Simulation summary

[r2SCAN meta-GGA] cubic CoH6KSr (space group F-43m): E_g (r2SCAN, no SOC) = 2.40 eV